DFT results

compound & symmetry & functional & remark & result \\
\hline
NaCuC2 & P4/mmm & HISS+SOC & - & unit-cell volume 70.07 Å³; number of formula units Z 1; volume per atom 17.52 Å³ \\
UWO6 & P4 & r²SCAN & - & conventional cell volume (Z = 1) 125.0 Å³ \\
Rb3TaSe4 & I-43m & GGA-PBEsol & - & conventional cell volume (16 atoms) 556.9 Å³ \\
Gd$_{3}$InO & Pm-3m & r²SCAN & - & unit-cell volume 113.0 Å³; number of atoms in the cell 5 \\
RuScBa$_{2}$O$_{6}$ & No. 225 & MACE-MPA-0 (machine-learned potential) & not the ground state & cell volume (40 atoms) 557.5 Å³ \\
Ag$_{2}$CdGeS$_{4}$ & I-4 & r2SCAN+rVV10 & - & cell volume V (16 atoms) 363.0 Å³ \\
Pd$_{2}$Pt$_{5}$Bi & Pbam & r²SCAN & - & volume of the unit cell (Z = 2) 260.2 Å³; volume per atom 16.26 Å³ \\
trigonal Se & P3121 & SevenNet-l3i5 (machine-learned potential) & doubtful: it relaxed to a cell whose proportions differ from the given one's by over 8% & volume of the conventional unit cell (3 atoms) 104.3 Å³ \\